Calculated properties

B2 NiMn in Pm-3m / PET-OMat-S (machine-learned potential) / unit cell volume: 24.71 Å³ / number of atoms in the cell: 2
NiC3P4 in I-42m, No. 121 / DFT-PBEsol / unit cell volume (16 atoms): 179.3 Å³
BaSrP2F10 in Imm2 / PET-MAD-S 1.6+D3(BJ) (machine-learned potential) / unit cell volume: 442.8 Å³ / number of formula units Z: 2
Sc3S4 in C2/m, No. 12 / DFT (r2SCAN) / unit cell volume: 282.1 Å³ / number of formula units Z: 2
ordered Sn0.625Si0.375 in P1, No. 1 / SevenNet-0 (machine-learned potential) / unit cell volume: 218.9 Å³ / number of atoms in the cell: 8 / volume per atom: 27.36 Å³
cubic ZrW2O8 in P213, No. 198 / B3LYP / unit cell volume: 796.0 Å³ / number of atoms in the cell: 44 / volume per atom: 18.09 Å³
Au7P10I in P-31m / DFT (r2SCAN) / unit cell volume (18 atoms): 375.5 Å³ / volume per atom: 20.86 Å³
Ti4CN in I-4m2, No. 119 / rSCAN / unit cell volume (12 atoms): 155.3 Å³
SnSiO4 in Pmmm, No. 47 / LDA+U / unit cell volume: 120.6 Å³ / number of formula units Z: 2
MgGeSe2 in P-3m1, No. 164 / CAM-B3LYP / unit cell volume (4 atoms): 89.04 Å³ / volume per atom: 22.26 Å³
YSi2TaO8 in I-4, No. 82 / SevenNet-0 (machine-learned potential) / unit cell volume: 245.1 Å³ / number of formula units Z: 2 / volume per atom: 10.21 Å³
MgYAg2 in P4/mmm / PET-OMAD-S (machine-learned potential) / unit cell volume (4 atoms): 81.89 Å³ / volume per atom: 20.47 Å³
Y2Cr2C3 in C2/m, No. 12 / DFT-PBEsol / unit cell volume: 183.0 Å³ / number of atoms in the cell: 14
Pb4SiS6 in Cc, No. 9 / r²SCAN+rVV10 / unit cell volume (Z = 4): 1159 Å³ / volume per atom: 26.35 Å³
Zn5AgSi in P4/mmm / optB88-vdW / unit cell volume: 115.2 Å³ / number of atoms in the cell: 7
alpha-Mn2O3 in Pbca, No. 61 / r²SCAN+U / unit cell volume: 848.8 Å³ / number of formula units Z: 16 / volume per atom: 10.61 Å³
wurtzite GeC / DFT-PBEsol / unit cell volume: 47.47 Å³ / number of formula units Z: 2
ordered PdGe0.5Si0.5 in Pmc21, No. 26 / PET-OMAD-S (machine-learned potential) / unit cell volume: 121.4 Å³ / number of atoms in the cell: 8
Fe2CoPtNi4 in Pmmm, No. 47 / SevenNet-0 (machine-learned potential) / unit cell volume (Z = 1): 93.74 Å³
SrCaLa2S4 in P2/m, No. 10 / r²SCAN+rVV10 / unit cell volume (8 atoms): 200.3 Å³
CrTaN2 in Cm, No. 8 / MACE-MPA-0 (machine-learned potential) / unit cell volume: 78.20 Å³ / number of formula units Z: 2 / volume per atom: 9.775 Å³
In2Se3 in R-3c, No. 167 / r²SCAN+rVV10 / unit cell volume (hexagonal axes, 30 atoms): 765.0 Å³
Cs2AmF8 in I4/mmm, No. 139 / DFT (r2SCAN) / unit cell volume (22 atoms): 553.1 Å³ / volume per atom: 25.14 Å³
ZnSb2O3Cl2 in Pnma, No. 62 / r²SCAN+rVV10 / unit cell volume: 606.4 Å³ / number of formula units Z: 4
Ge2Si in C2/m, No. 12 / PET-OMat-S (machine-learned potential) / unit cell volume: 270.5 Å³ / number of formula units Z: 4 / volume per atom: 22.55 Å³
Ba3In4Sn2 in C2/m, No. 12 / DFT (r2SCAN) / unit cell volume (Z = 2): 638.1 Å³
Zr3Ta2Ga2Si in Cmcm / DFT (r2SCAN) / unit cell volume (32 atoms): 590.1 Å³
Cs2GdScS4 in P-3m1, No. 164 / r²SCAN+rVV10 / unit cell volume (Z = 1): 218.7 Å³
Cd3ZnO4 in Cmmm / DFT (r2SCAN) / unit cell volume: 198.2 Å³ / number of formula units Z: 2
K2CuMnF6 in I4/mmm, No. 139 / DFT (r2SCAN) / unit cell volume: 272.8 Å³ / number of atoms in the cell: 20 / volume per atom: 13.64 Å³
Cr3B4 in Immm, No. 71 / DFT (r2SCAN) / unit cell volume (Z = 2): 110.2 Å³
LaPdP in P63/mmc, No. 194 / DFT (r2SCAN) / unit cell volume (6 atoms): 126.7 Å³ / volume per atom: 21.12 Å³